Computed values

r2SCAN+rVV10 gives Mg3SnP2Se2 in #26 a density ρ of 3.37 g/cm^3, an energy relative to competing phases of 17 meV/atom and a cohesive energy of 3.60 eV/atom.

r2SCAN gives Zr4PtSi4 in C2/m an average volume per atom of 17.3 Å³ per atom.

r2SCAN with HSE06 band edges gives a Si vacancy defect in CaMgSi2O6 diopside (in the growth limit that most favours this defect) a formation energy ΔEf with the Fermi level at the center of the bandgap of 4.15 eV.

r2SCAN gives Sr3Pd7In2 in R-3m a Sr-4d N(EF) per eV per Sr atom of 0.31, a Pd-4d N(EF) per eV per Pd atom of 0.22, an In-5s N(EF) per eV per In atom of 0.072 and an In-5p N(EF) per eV per In atom of 0.53.

AM05 predicts that CaBiSe2Br in #12 has a calculated lowest direct band-gap energy E_dir of 1.776 eV.

HSE06 gives MgTiN2 in #141 a calculated VBM–CBM gap of 0.75 eV.

r2SCAN gives Ga4Al2N3AsP2 in #146 (+2.4% (0001) biaxial strain) an out-of-plane strain ε⊥ for the (0001) orientation of -1.077 %.

r2SCAN gives SrLaRh2N2 in #115 a Sr-4d N(EF) per eV per Sr atom of 0.15, a La-5d N(EF) per eV per La atom of 0.19, a La-4f N(EF) per eV per La atom of 0.045, a Rh-4d N(EF) per eV per Rh atom of 0.49 and a N-2p N(EF) per eV per N atom of 0.24.